| crystal | space group | functional | remark | result | expt. |
|---|---|---|---|---|---|
| monoclinic CuNiO2 | C2/m | r2SCAN+U | - | mass density 6.67 g/cm3; E_hull (compound itself excluded from the hull) 15 meV atom⁻¹ | - |
| a-Si0.67Al0.33O0.956N0.586 | - | r2SCAN+rVV10 | a learned potential made the glass | ρ 2.82 g/cm3 | - |
| monoclinic VZr2Se5S | Cm | r2SCAN+D3(BJ) | - | mass density 5.209 g/cm3; nearest-neighbor distance averaged over all atoms 2.525 Å; cell parameter a 6.324 Å; lattice constant b 11.00 Å; unit-cell edge length c 6.053 Å; conventional unit-cell parameter β 90.32 ° | - |
| ZrFeSi | Pnma | r²SCAN | - | mass density 6.29 g/cm3; E_hull (compound itself excluded from the hull) -41 meV atom⁻¹; E_coh 5.71 eV/atom; total DOS at the Fermi energy 0.25 per eV per atom | - |
| BaAgSeF | P4/nmm | r²SCAN | - | mass density 6.33 g/cm3; E_hull (compound itself excluded from the hull) -55 meV atom⁻¹; E_coh 4.36 eV/atom | - |
| amorphous Hf59Al41 oxide | - | r2SCAN+rVV10 | a learned potential made the glass | ρ 7.548 g/cm3; E-modulus 152.916 GPa; average coordination number of the cations 5.804; average distance between bonded atoms 2.014 Å; formation energy per atom -3.530 eV/atom | - |
| monoclinic Ca5GeP2 | C2/c | r2SCAN+rVV10 | - | mass density 2.65 g/cm3; E_hull (compound itself excluded from the hull) 3 meV atom⁻¹; E_coh 3.88 eV/atom | - |
| orthorhombic Ca3Pd4Ge4 | Immm | r²SCAN | - | mass density 6.20 g/cm3; E_hull (compound itself excluded from the hull) 26 meV atom⁻¹; E_coh 4.25 eV/atom; total DOS at the Fermi energy 0.41 per eV per atom | - |
| hexagonal Zr3C2Te | P63/mmc | r2SCAN+rVV10 | - | mass density 7.22 g/cm3; E_hull (compound itself excluded from the hull) 13 meV atom⁻¹; E_coh 7.03 eV/atom; total DOS at the Fermi energy 0.17 per eV per atom | - |
| tetragonal HfNi2ZnAl4 | I4/mmm | r²SCAN | - | mass density 6.86 g/cm3; E_hull (compound itself excluded from the hull) 41 meV atom⁻¹; E_coh 4.47 eV/atom; total DOS at the Fermi energy 0.38 per eV per atom | - |
| amorphous Ge28Sb17Se55 | - | r2SCAN+rVV10 | a learned potential made the glass | ρ 4.88 g/cm3 | - |
| a-Si0.66B0.25Zr0.09O1.434N0.294 | - | r2SCAN+rVV10 | a learned potential made the glass | ρ 2.532 g/cm3; E-modulus 74.949 GPa; average coordination number of the cations 3.846; average distance between bonded atoms 1.648 Å; formation energy per atom -2.549 eV/atom | - |
| trigonal Sc3Bi2P | P-3m1 | r²SCAN | - | mass density 6.73 g/cm3; E_coh 4.42 eV/atom; total DOS at the Fermi energy 0.267 per eV per atom | - |
| tetragonal indium arsenide | P42/mnm | r2SCAN+rVV10 | - | mass density 5.31 g/cm3; E_coh 3.14 eV/atom | InAs (F-43m): cohesive energy 2.82 eV per atom (enthalpy of atomisation); InAs (sphalerite, F-43m): density 5.66 g/cm³ |
| monoclinic Fe2ScSbS5 | C2/m | r2SCAN+rVV10 | - | mass density 3.73 g/cm3; E_hull (compound itself excluded from the hull) 76 meV atom⁻¹; E_coh 4.47 eV/atom | - |
| monoclinic Tc2SBr2Cl4 | C2/m | r2SCAN+rVV10 | - | mass density 4.13 g/cm3; E_hull (compound itself excluded from the hull) 146 meV atom⁻¹; E_coh 3.42 eV/atom; total DOS at the Fermi energy 0.20 per eV per atom | - |
| monoclinic Sn4Se7 | C2 | vdW-DF3-opt2 | - | mass density 5.71 g/cm3; E_hull (compound itself excluded from the hull) 48 meV atom⁻¹ | - |
| Zr2Ti2Co2In5 | P2/m | r²SCAN | - | mass density 7.66 g/cm3; E_hull (compound itself excluded from the hull) 41 meV atom⁻¹; E_coh 4.17 eV/atom; total DOS at the Fermi energy 0.35 per eV per atom | - |
| ruarsite (RuAsS) | P21/c | r2SCAN+rVV10 | - | mass density 7.15 g/cm3; E_hull (compound itself excluded from the hull) -17 meV atom⁻¹; E_coh 4.90 eV/atom | density 7.08 g/cm³ (arsenopyrite type, 298 K, X-ray density) |
| trigonal NbMoSnC | P-3m1 | r²SCAN | - | mass density 8.672 g/cm3; nearest-neighbor distance averaged over all atoms 2.352 Å; cell parameter a 3.219 Å; unit-cell edge length c 13.64 Å; ⟨d_NN⟩ (Sn site, 12-fold coordination) 3.085 Å | - |
| monoclinic La3B2N3 | P2/m | r²SCAN | - | mass density 6.31 g/cm3; E_hull (compound itself excluded from the hull) 30 meV atom⁻¹; E_coh 6.14 eV/atom; total DOS at the Fermi energy 0.20 per eV per atom | - |
| tetragonal zinc cyanamide | I-42d | r²SCAN | - | mass density 3.35 g/cm3; E_hull (compound itself excluded from the hull) -132 meV atom⁻¹; E_coh 4.80 eV/atom | - |
| SrNbWTe5 | P-1 | r²SCAN | - | mass density 6.91 g/cm3; E_hull (compound itself excluded from the hull) 43 meV atom⁻¹; E_coh 4.16 eV/atom; total DOS at the Fermi energy 0.38 per eV per atom | - |
| monoclinic Cd2Sn2Sb3P | C2 | r2SCAN+rVV10 | - | mass density 5.60 g/cm3; E_hull (compound itself excluded from the hull) 17 meV atom⁻¹; E_coh 2.75 eV/atom | - |
| tetragonal Cr7Ge | P4/nmm | r²SCAN | - | mass density 6.94 g/cm3; E_hull (compound itself excluded from the hull) 17 meV atom⁻¹; E_coh 3.52 eV/atom; total DOS at the Fermi energy 0.33 per eV per atom | - |
| orthorhombic B3ON2F | Pmmn | r2SCAN+rVV10 | - | mass density 2.31 g/cm3; E_coh 6.56 eV/atom | - |
| a-(HfO2)0.756(Ta2O5)0.111(SiO2)0.133 | - | r2SCAN+rVV10 | a learned potential made the glass | ρ 8.135 g/cm3; E-modulus 120.163 GPa; average coordination number of the cations 5.859; average distance between bonded atoms 2.037 Å; formation energy per atom -3.467 eV/atom | - |
| a-(ZrO2)0.765(La2O3)0.235 | - | r2SCAN+rVV10 | a learned potential made the glass | ρ 5.71 g/cm3 | - |
| Tl2SiF6 | Fm-3m | r²SCAN | - | mass density 6.08 g/cm3; E_hull (compound itself excluded from the hull) -53 meV atom⁻¹; E_coh 4.44 eV/atom | density 5.72 g/cm³ |
| triclinic La2N3H3 | P-1 | r²SCAN | - | mass density 4.63 g/cm3; E_hull (compound itself excluded from the hull) -31 meV atom⁻¹; E_coh 4.64 eV/atom | - |
| amorphous Ga20Ge16S50Se14 | - | r2SCAN+rVV10 | a learned potential made the glass | ρ 3.40 g/cm3 | - |
| a-Ge9As15Te56S20 (at.%) | - | r2SCAN+rVV10 | a learned potential made the glass | ρ 4.84 g/cm3 | - |